Formula & Method & Remark & Result \\
\hline
P63/mmc CaIn2P2(0001) on Pnma YF3(101) & r2SCAN+rVV10 & - & ideal work of separation (W_sep) 0.61 J m⁻²; shortest film–substrate distance 2.22 Å; interface dipole 0.46 eV \\
Cs2TeBr6(100) (Fm-3m) grown on Ba3GeO(010) (Pnma) & r2SCAN+rVV10 & - & ideal work of separation (W_sep) 1.37 J m⁻²; shortest film–substrate distance 3.16 Å; interface dipole 2.59 eV \\
Fd-3m La2Hf2O7(110) on F-43m InAs(110) & r2SCAN+rVV10 & - & ideal work of separation (W_sep) 0.51 J m⁻²; shortest film–substrate distance 2.12 Å; interface dipole -0.89 eV \\
Na2PtO2(011) (Immm) grown on Dy2O2Te(101) (I4/mmm) & r2SCAN+rVV10 & - & ideal work of separation (W_sep) 1.11 J m⁻²; shortest film–substrate distance 2.16 Å; interface dipole -1.00 eV \\
CdSiAs2(110) (I-42d) grown on Cs2P3(001) (Fmmm) & r2SCAN+rVV10 & - & ideal work of separation (W_sep) 0.28 J m⁻²; shortest film–substrate distance 3.51 Å; interface dipole 2.83 eV \\
orthorhombic perovskite-structured LaScO3(100)/Ag(111) interface & r2SCAN+rVV10 & this method failed a lab check: a work of adhesion's change between two substrates & separation work 0.87 J m⁻²; work of adhesion (capped at twice the metal surface energy) 0.87 J m⁻²; contact angle θ 107 ° \\
CuBr(110) (F-43m) grown on RhF3(10-14) (R-3c) & r2SCAN+rVV10 & - & ideal work of separation (W_sep) 1.19 J m⁻²; shortest film–substrate distance 1.89 Å; interface dipole -2.17 eV \\
YZn(100) (Pm-3m) grown on LiH(100) (Fm-3m) & r2SCAN+rVV10 & this method failed a lab check: work of separation & ideal work of separation (W_sep) 0.69 J m⁻² \\
CuAl(001) (C2/m) grown on Ba2PbO4(001) (I4/mmm) & r2SCAN+rVV10 & this method failed a lab check: work of separation & ideal work of separation (W_sep) 1.85 J m⁻² \\
I4/mcm CuAl2(110) on P42/mnm MoO2(100) & r2SCAN+rVV10 & - & ideal work of separation (W_sep) 2.32 J m⁻²; shortest film–substrate distance 1.79 Å; work function of CuAl2 minus that of MoO2 -1.77 eV \\
X1 oxyorthosilicate-structured La2SiO5(100)/Rh(001) interface & r2SCAN+rVV10 & this method failed a lab check: a work of adhesion's change between two substrates & separation work 1.52 J m⁻²; work of adhesion (capped at twice the metal surface energy) 1.52 J m⁻²; contact angle θ 120 ° \\
Im-3m Nb(100) on P4/nmm SnO(001) & r2SCAN+rVV10 & this method failed a lab check: work of separation & ideal work of separation (W_sep) 1.23 J m⁻² \\
MgCu2(111) (Fd-3m) grown on ZrSe2(0001) (P-3m1) & r2SCAN+rVV10 & this method failed a lab check: work of separation & ideal work of separation (W_sep) 1.09 J m⁻² \\
β-YF3-structured YF3(111)/Zn(0001) interface & r2SCAN+rVV10 & this method failed a lab check: a work of adhesion's change between two substrates & separation work 0.38 J m⁻²; work of adhesion (capped at twice the metal surface energy) 0.38 J m⁻²; contact angle θ 110 ° \\
NaBr(110) (Fm-3m) grown on InVO4(001) (Cmcm) & r2SCAN+rVV10 & - & ideal work of separation (W_sep) 0.738 J m⁻²; shortest film–substrate distance 2.25 Å; interface dipole -0.00546 eV \\
TiB(001) (Pnma) grown on PbBr2(101) (Pnma) & r2SCAN+rVV10 & this method failed a lab check: work of separation & ideal work of separation (W_sep) 1.68 J m⁻² \\
bilayer TaIrTe4 & r2SCAN+rVV10 & this method failed a lab check: work of separation & work of adhesion (Wad) 0.355 J m⁻² \\
W(111) (Im-3m) grown on Pd13Te3(111) (Fd-3m) & r2SCAN+rVV10 & - & ideal work of separation (W_sep) 5.09 J m⁻²; shortest film–substrate distance 2.64 Å; work function of W minus that of Pd13Te3 -0.42 eV \\
ZnF2(100) (P42/mnm) grown on AlF3(01-12) (R-3c), fit 2 & r2SCAN+rVV10 & - & ideal work of separation (W_sep) 1.21 J m⁻²; shortest film–substrate distance 1.82 Å; interface dipole -1.77 eV \\
rhombohedral perovskite-structured LaAlO3(10−14)/Ni(111) interface & r2SCAN+rVV10 & this method failed a lab check: a work of adhesion's change between two substrates & separation work 1.51 J m⁻²; work of adhesion (capped at twice the metal surface energy) 1.51 J m⁻²; contact angle θ 113 ° \\
YSi2(001) (I41/amd) grown on CuAu3(100) (Pm-3m) & r2SCAN+rVV10 & - & ideal work of separation (W_sep) 3.32 J m⁻²; shortest film–substrate distance 2.41 Å; work function of YSi2 minus that of CuAu3 -0.473 eV \\
I-42d MgGeP2(100) on Fd-3m Mg2GeO4(111) & r2SCAN+rVV10 & - & ideal work of separation (W_sep) 2.14 J m⁻²; shortest film–substrate distance 1.87 Å; interface dipole -0.417 eV \\
Mg4Ta2O9(0001) (P-3c1) grown on TeO3(0001) (R-3c), fit 2 & r2SCAN+rVV10 & - & ideal work of separation (W_sep) 3.18 J m⁻²; shortest film–substrate distance 1.88 Å; interface dipole -3.49 eV \\
Ni3P(110) (I-4) grown on Mo2N(001) (I41/amd) & r2SCAN+rVV10 & - & ideal work of separation (W_sep) 3.31 J m⁻²; shortest film–substrate distance 1.97 Å; work function of Ni3P minus that of Mo2N 1.13 eV \\